DFT results

potassium sodalite (K4Al3Si3O12Cl) by r²SCAN => refractive index 1.484
hexagonal perovskite Ba3MgSb2O9, using r2SCAN+D4 cell and atomic positions by r²SCAN (remark: of the electrons alone, at long wavelengths) => refractive index 1.92, birefringence Δn 0.0285